## VCr7 in Cmmm, #65
DFT-PBEsol results
volume of the conventional unit cell: 181.2 Å³
number of formula units Z: 2